tetragonal SrLa3SbSe4 (P4/nmm) by r²SCAN => conventional cell volume (18 atoms) 530.1 Å³